Computed values

Compound, Symmetry, System, lab value, Functional, Remark, Result
Ag1 Ca1 Sb1, #62, -, -, "a learned potential, quasi-harmonic to first order, on a structure that the potential relaxed and DFT didn't", -, average linear thermal expansion coefficient at 300 K (machine-learning potential) 17.5 10⁻⁶/K; MLIP-predicted mode-averaged Gruneisen parameter at T = 300 K 1.88; thermal pressure coefficient at 300 K from a machine-learning potential 3.09 MPa/K; linear thermal expansion coefficient along the a axis at 300 K from a machine-learning potential 21.8 10⁻⁶/K; b-axis CTE at 300 K (ML potential) 25.3 10⁻⁶/K; MLIP-predicted c-axis CTE at 300 K 5.6 10⁻⁶/K
Ag1 O1, #131, -, -, DFT-r2SCAN, -, root-mean-square band velocity at E_F 3.79 10⁵ m/s
Al2 Rh1 Ti1, #123, -, -, MACE-MPA-0 (machine-learned potential), -, mean atomic volume 14.9 Å³/atom
Al1 As1 O4, #60, -, -, DFT-r2SCAN, -, rigidity modulus 176.9 GPa; modulus of elasticity 430 GPa
Au1 La3 O6, #10, -, -, DFT-r2SCAN, -, decomposition energy per O₂ released 2.06 eV per molecule; first-stage gravimetric O₂ release capacity 3.4 %
TlPm2I2, R-3m, -, -, "r²SCAN, for the best-conducting or the mean polarisation", above a zero of ε1 at 0.49 eV that is too damped to count, lowest plasmon energy ħω_p (highest-conductivity or averaged polarization) 14.99 eV
Pb1 Se1, #194, -, "Pb1 Se1 (Fm-3m): cohesive energy 523 kJ/mol (heats of formation); Pb1 Se1 (NaCl type, Fm-3m): density 8.274 g/cm³ (300 K)", r²SCAN+rVV10, -, volumetric mass density 8.15 g/cm3; atomization energy per atom 3.54 eV per atom
Ba1 Ge1 N2, #64, -, -, DFT-PBE, -, volumetric mass density 5.82 g/cm3; energy relative to competing phases -59 meV per atom; atomization energy per atom 4.53 eV per atom
wurtzite MgO, P63mc, on the lattice of ZnO, unstrained MgO (Fm-3m): band gap 7.6 eV, GW (G0W0@PBEsol), -, calculated E_gap 5.96 eV
Br4 Ca1 Cs2, #139, without spin polarization, -, r²SCAN+rVV10, -, volumetric mass density 3.68 g/cm3; atomization energy per atom 3.58 eV per atom
O5 V2, #129, -, -, r²SCAN+rVV10, -, magnetization M 0.00 μB/atom
K1 Ni1 O2, #122, -, -, DFT-r2SCAN, -, maximum local magnetic moment 1.66 Bohr magnetons; magnetization 0.00 T; energy of the lowest non-ferromagnetic order relative to the ferromagnetic state -187 meV per magnetic atom
Cd1 Ga4 Sb4 Se1, #160, -, -, r²SCAN+rVV10, -, mean atomic volume 28.4 Å³/atom
N2 Ru1 V1, #187, constrained to the TaVN₂ lattice, -, DFT-PBE, -, DOS within ~0.2 eV of E_F 0.796 states/eV per atom; average band velocity magnitude at E_F 2.934 10⁵ m/s
F6 Hg3 Sn1, #61, without spin polarization, -, DFT-r2SCAN, -, volumetric mass density 6.82 g/cm3; atomization energy per atom 2.89 eV per atom
C1 Y2, #166, (0001)-plane biaxial strain: -3%, -, DFT-PBEsol, -, "DOS within ~0.2 eV of E_F 0.829 states/eV per atom; average band velocity magnitude at E_F 2.523 10⁵ m/s; polarization-averaged intraband plasma energy 2.943 eV; ħω_p,ab 3.295 eV; ω_p ∥ c 2.067 eV; directionally averaged resistivity–mean free path product 16.64 10⁻¹⁶ Ω m²"
Bi2Sb2Se3Te3, Pm, "sheet, 2 layers", -, PET-MAD-S 1.6+D3(BJ) (machine-learned potential), -, cleaving energy 0.33 J/m²
Fe1 Mn2 Mo1 O6, #1, -, -, r²SCAN+U, -, volumetric mass density 5.32 g/cm3
Al2 As1 P1, #115, -, -, revPBE+D3(BJ), -, formation energy referenced to the F4̄3m phases of AlP and AlAs 7.910 meV per atom
ThFe2Ni3, P6/mmm, -, -, DFT-r2SCAN, -, magnetization M 1.10 μB/atom
K1 Li1 Pt1, #194, -, -, DFT-r2SCAN, -, volumetric mass density 5.40 g/cm3; energy relative to competing phases 303 meV per atom; atomization energy per atom 2.83 eV per atom
β-BaZr(PO₄)₂, -, -, -, DFT-r2SCAN, -, mean atomic volume 15.2 Å³/atom
Cr2 N1 Rb1 S2, #123, -, -, DFT-r2SCAN, -, mean atomic volume 18.1 Å³/atom
Bi1 Gd1 Pd6, #123, -, -, DFT-r2SCAN, -, volumetric mass density 12.05 g/cm3; energy relative to competing phases 4 meV per atom; atomization energy per atom 4.40 eV per atom; total density of states (TDOS) at E_F 0.24 per eV per atom